When the Ti-Ni-Pt compound TiNi₂Pt₈ [C2/m, no. 12] is calculated with r2SCAN, the calculated band gap is 0.00 eV.
When hafnium tin telluride (HfSn₂Te₆) [C2/m, no. 12] (-1.5% uniaxial strain parallel to [001]) is calculated with r2SCAN+D3(BJ), the lattice constant a is 15.19 Å, the lattice constant b is 3.995 Å, the lattice constant c is 9.763 Å, the density is 6.800 g/cm³, the mean distance to the nearest neighbour is 2.899 Å and the shortest distance from Sn to its first shell of neighbours is 2.920 Å.
We ran HSE06 on C₁₈H₂₆N₄O₁₀S₂ [P1̄, no. 2] and found that its calculated band gap is 3.98 eV.
When n-type carriers in C₆H₄N₁₀S₂Zn [C2/c, no. 15] is calculated with r2SCAN+SOC (remark: The undoped crystal's own electrons and holes change the coefficient by 10 μV/K or more up to 10¹⁸ per cm³ at 900 K, and the second set's often at heavier doping and lower temperature too. Those values hang on the gap, and on giving electrons and holes the same relaxation time. r2SCAN usually makes a gap too narrow. HSE06 gives these bands a gap of 2.39 eV), the highest power factor over relaxation time (300 K) is 4.3 ×10¹⁰ W/(m K² s), the highest power factor over relaxation time (600 K) is 5.1 ×10¹⁰ W/(m K² s) and the highest power factor over relaxation time (900 K) is 4.3 ×10¹⁰ W/(m K² s).
We ran r2SCAN+rVV10 on C₂H₈Cl₃CuN [P1̄, no. 2] and found that its other spins edge below the valence band top is 0.16 eV and its other spins edge above the conduction band bottom is 0.00 eV.
When tetragonal AlGaAs₂(100) [zincblende (110)]/tetragonal InGaAs₂(100) [zincblende (110)] is calculated with r2SCAN+rVV10 with HSE06 band edges (remark: not checked against measurements), the valence offset (film less substrate) is -0.44 eV and the conduction offset (film less substrate) is 0.75 eV.
When interstitial O in Ruddlesden–Popper Sr3Ti2O7 [I4/mmm] (in the growth that favours it most) is calculated with r2SCAN with HSE06 band edges, the formation energy with Fermi level at valence band top (charge +1) is 1.00 eV, the formation energy with Fermi level at valence band top (charge 0) is 1.83 eV, the formation energy with Fermi level at valence band top (charge -1) is 4.43 eV and the formation energy with Fermi level at valence band top (charge -2) is 6.49 eV.
When KNaMnSe3 [P-1] is calculated with r2SCAN+rVV10, the mean Bader charge (K) is 0.81 e, the mean Bader charge (Na) is 0.85 e, the mean Bader charge (Mn) is 1.11 e and the mean Bader charge (Se) is -0.92 e.
When calcium chromium oxide (CaCrO₃) [C2/c, no. 15] is calculated with r2SCAN+U shifted to the HSE06 gap, the refractive index at long wavelengths is 2.60, the electronic permittivity is 6.75, the refractive index at 589 nm is 3.13, the birefringence at long wavelengths is 0.475, the birefringence at 589 nm is 1.110 and the onset of direct absorption at 1 per μm is 2.09 eV.
When RuZn7 [Fm-3m] (+2% uniaxial strain along [001]) is calculated with HSE06, the calculated band gap is 0.00 eV.
When sulfur at the fluorine position in FNa₅O₁₆Pr₄Si₄ [I4̄, no. 82] (under the most favorable growth conditions for the defect) is calculated with r2SCAN with HSE06 band edges (remark: further charges may be stable), the formation energy with Fermi level in mid gap is 1.60 eV.
We ran r2SCAN on the neutral phosphorus vacancy in ordered Ga₀.₅Al₀.₅P [R3m, no. 160] (under P-rich growth conditions, 3a site at x = 0, y = 0, z = 0.62) and found that its defect formation energy is 4.25 eV.